| crystal | space group | system | functional | Ir Mössbauer isomer shift with respect to iridium metal [mm/s] |
|---|---|---|---|---|
| Pt3IrO8 | P63mc | 193Ir Mössbauer spectrum | DFT (r2SCAN) | -1.23 |